Simulation summary

## CoCrO(AsO4) (#15)
hybrid DFT (HSE06) results
cell volume (Z = 4): 369.9 Å³
volume per atom: 11.56 Å³

## TaNbVO6 (#8)
hybrid DFT (HSE06) results
cell volume: 225.7 Å³
number of formula units Z: 2

## NaAu7O4 (#12)
SevenNet-l3i5 (machine-learned potential) results
volume of the conventional unit cell: 431.8 Å³
number of atoms in the cell: 24

## manganese dioxide (MnO2) (#58)
MACE-MPA-0 (machine-learned potential) results
volume of the conventional unit cell: 58.70 Å³
number of atoms in the cell: 6

## Ta3Ir2PdGaIn2 (#38)
DFT (PBEsol) results
unit cell volume: 295.8 Å³
number of atoms in the cell: 18

## AuGeBi (#156)
DFT (PBEsol) results
unit cell volume (3 atoms): 69.42 Å³
volume per atom: 23.14 Å³

## Sb6WO12 (#148)
PET-OMat-S (machine-learned potential) results
cell volume V (hexagonal axes): 1004 Å³
number of formula units Z: 3

## Ir3Si2Al (#123)
r²SCAN-L results
unit-cell volume: 81.09 Å³
number of atoms in the cell: 6

## Li5Sn (#63)
DFT (PBE) results
cell volume (24 atoms): 423.1 Å³
volume per atom: 17.63 Å³

## Mg2HfZrN4 (P2/m)
PET-MAD-S 1.6 (machine-learned potential) results
conventional cell volume: 90.55 Å³
number of atoms in the cell: 8

## LaInPb5 (#8)
DFT (r2SCAN) results
volume of the conventional unit cell (Z = 2): 423.2 Å³

## copper iodide (CuI) (#62)
HSE06+D3 results
unit-cell volume (Z = 4): 200.2 Å³
volume per atom: 25.03 Å³